DFT results

formula & symmetry & method & V/N [Å^3/atom] \\
\hline
ordered NaZnAs₀.₅P₀.₅ & No. 115 & PET-OMAD-S (machine-learned potential) & 19.3 \\